DFT results

copper aluminum telluride CuAlTe<sub>2</sub> (I-42d) | HSE06, on the structure from r2SCAN+rVV10 | optical dielectric constant ε<sub>∞</sub> calculated with HSE06 7.80
cadmium tin tantalum oxide CdSn<sub>3</sub>Ta<sub>2</sub>O<sub>9</sub> (Cm) | HSE06, on the structure from r2SCAN | optical dielectric constant ε<sub>∞</sub> calculated with HSE06 4.75
calcium oxide CaO<sub>2</sub> (Immm) | HSE06, on the structure from r2SCAN | optical dielectric constant ε<sub>∞</sub> calculated with HSE06 2.91